compound, space group, case, expt., theory, result
alpha-AsMn, -, -, "heat capacity 66.2 J/(mol K) (301 K, ferromagnetic state, below the transition)", r²SCAN, heat capacity at 50 K and constant volume 13.6 J/(mol K); heat capacity at 100 K and constant volume 32.2 J/(mol K); heat capacity at 200 K and constant volume 44.2 J/(mol K); heat capacity at 298 K and constant volume 47.2 J/(mol K); heat capacity at 600 K and constant volume 49.2 J/(mol K); heat capacity at 1000 K and constant volume 49.6 J/(mol K)
hexagonal Ca2PdSi3, "P6/mmm, No. 191", -, -, r²SCAN, E above hull 0.0 meV per atom; E_coh 4.44 eV atom⁻¹; total density of states (TDOS) at E_F 0.23 per eV per atom; unrenormalized Sommerfeld coefficient γ_0 3.24 mJ/(mol K²); crystallographic density D_x 3.64 g cm⁻³
orthorhombic CoZn, "Pmmn, No. 59", on the lattice of PdZn, -, PBEsol+DMFT, electronic heat capacity coefficient 57.34 mJ/(mol K²)
rhombohedral Mo7O30Sm7, "R-3, No. 148", -, -, "r2SCAN+U, quasi-harmonic to first order, at constant pressure, with the electrons' part, if any", C_p(300 K) from r2SCAN+U 845 J/(mol K)
cubic CIn2Ni6 (1 1 1), "Fm-3m, No. 225", 4.3 Å film, -, PBEsol+DMFT, electronic heat capacity coefficient 13.815 mJ/(mol K²)
Sr3Mn2ScO9, P-3m1, -, -, r2SCAN+U, E above hull 17 meV per atom; total density of states (TDOS) at E_F 0.23 per eV per atom; unrenormalized Sommerfeld coefficient γ_0 8.2 mJ/(mol K²); crystallographic density D_x 5.26 g cm⁻³
rhombohedral CoNi, "R-3m, No. 166", -, -, PBEsol+DMFT, electronic heat capacity coefficient 35.78 mJ/(mol K²)
trigonal AlCo2Ge2 (0001), "P-3m1, No. 164", 4.7 Å film, -, PBEsol+DMFT, electronic heat capacity coefficient 4.325 mJ/(mol K²)
tetragonal GaRhSr, "P4/nmm, No. 129", -1.5% biaxial strain in the (001) plane, -, PBEsol+DMFT, electronic heat capacity coefficient 1.989 mJ/(mol K²)
monoclinic C25Sc6V24, "C2/m, No. 12", -, -, "a learned potential, harmonic, at constant volume, without any electrons' part, on a structure that the potential relaxed and DFT didn't", MLIP harmonic C_V(298 K) 941 J/(mol K)
tetragonal Cu3Ge, "I4/mmm, No. 139", -, -, r²SCAN, E above hull 40 meV per atom; E_coh 3.85 eV atom⁻¹; total density of states (TDOS) at E_F 0.26 per eV per atom; unrenormalized Sommerfeld coefficient γ_0 2.48 mJ/(mol K²); crystallographic density D_x 8.84 g cm⁻³
FeNi2Rh3, Cmmm, -, -, r²SCAN, E above hull 60 meV per atom; E_coh 5.08 eV atom⁻¹; total density of states (TDOS) at E_F 0.83 per eV per atom; unrenormalized Sommerfeld coefficient γ_0 11.70 mJ/(mol K²); crystallographic density D_x 10.49 g cm⁻³